Simulation summary

[r2SCAN] Li2CrN2 (space group P42/nmc) (remark: the magnetic order is undecided): total magnetic moment = 2.0 μB/formula unit
[r2SCAN] Mn3Fe4Pd (space group P4mm, No. 99): total magnetic moment = 0.00 μB/formula unit
[r2SCAN] CsAu3 (space group Cmcm): total magnetic moment = 0.00 μB/formula unit
[r2SCAN] La2MnIrN4 (space group P4/mmm, No. 123): total magnetic moment = 0.00 μB/formula unit
[r2SCAN+U] NaNpO4 (space group Cmmm, No. 65): total magnetic moment = 0.00 μB/formula unit
[r2SCAN] La3RuIn (space group P63/mmc): total magnetic moment = 0.00 μB/formula unit
[PBE+U] Lu4GdNi19B6 (space group P6/mmm, No. 191) (remark: another spin order may be lower): total magnetic moment = 6.99 μB/formula unit
[r2SCAN+rVV10] Zn4As2Se (space group P4/mmm, No. 123): total magnetic moment = 0.00 μB/formula unit